Simulation summary

Calculations on Sc$_{4}$AsS$_{3}$ [I4/mmm] with DFT-r2SCAN yield a cell volume of 294.7 Å³ and a number of formula units Z of 2.
With LAK, we obtain for GaAlAs$_{2}$ [P3m1] a cell volume (8 atoms) of 190.0 Å³ and a volume per atom of 23.75 Å³.
With PET-OMAD-S (machine-learned potential), we obtain for InAlO2 [R-3m] a cell volume (hexagonal axes, 12 atoms) of 140.3 Å³.
With DFT-r2SCAN, we obtain for Y$_{2}$NiMg [P4/mmm] a cell volume (Z = 1) of 93.85 Å³ and a volume per atom of 23.46 Å³.
With r2SCAN+SOC, we obtain for Sc$_{2}$IrCu [Immm] a cell volume of 133.7 Å³, a number of formula units Z of 2 and a volume per atom of 16.72 Å³.
Calculations on Cs$_{2}$PCl$_{6}$ [Fm$\bar{3}$m] with r2SCAN+rVV10 yield a cell volume of 1027 Å³ and a number of formula units Z of 4.
Calculations on Ga4PAs2Sb [P1] with PET-OMat-S (machine-learned potential) yield a cell volume of 196.3 Å³ and a number of formula units Z of 1.
With PET-OMAD-S (machine-learned potential), we obtain for Ni$_{2}$In$_{3}$ [P$\bar{3}$m1] a cell volume (Z = 1) of 86.81 Å³.
With optB88-vdW, we obtain for Ba$_{2}$SrRuO$_{6}$ [Fm$\bar{3}$m] a cell volume (Z = 4) of 636.5 Å³ and a volume per atom of 15.91 Å³.
With DFT-PBEsol, we obtain for Heusler YAu$_{2}$In a cell volume of 325.9 Å³ and a number of formula units Z of 4.
Calculations on Th2S3-type Ti2O3 [Pnma] with PET-OMat-S (machine-learned potential) yield a cell volume (20 atoms) of 184.1 Å³ and a volume per atom of 9.203 Å³.
With DFT-PBEsol, we obtain for MgBi2 [Cmcm] a cell volume (Z = 4) of 328.3 Å³ and a volume per atom of 27.36 Å³.
With DFT-r2SCAN, we obtain for TiTa$_{2}$B$_{4}$ [Immm] a cell volume of 141.3 Å³ and a number of atoms in the cell of 14.
With SG4, we obtain for Hf$_{4}$GeSi [I422] a cell volume (12 atoms) of 222.0 Å³.
Calculations on Cs4SnPb3Br12 [Im-3m] with DFT-r2SCAN yield a cell volume (40 atoms) of 1652 Å³.
Calculations on W15Sn2Bi3 [P4/mmm] with r2SCAN+rVV10 yield a cell volume of 387.2 Å³ and a number of atoms in the cell of 20.